DFT results

formula  space group  theory  enthalpy of formation [eV atom⁻¹]
orthorhombic Mg-Pt-In compound Mg6Pt2In  Immm, no. 71  DFT (r2SCAN)  -0.51
Cs2Ni9In7Sb4  R-3m  r²SCAN+rVV10  -0.27